First-principles data

According to r2SCAN+U+rVV10 shifted to the HSE06 gap, CuNiI4 (copper nickel iodide) [C2] has a refractive index at long wavelengths of 2.72, an electronic permittivity of 7.41, a refractive index at 589 nm of 2.42, a birefringence at long wavelengths of 0.305, a birefringence at 589 nm of 0.779 and an onset of direct absorption at 1 per μm of 1.13 eV. At the r2SCAN+rVV10 shifted to the HSE06 gap level, AtCs2HO [P21/m] shows a refractive index at long wavelengths of 1.75, an electronic permittivity of 3.06, a refractive index at 589 nm of 1.79, a birefringence at long wavelengths of 0.016, a birefringence at 589 nm of 0.014 and a Abbe number of 25.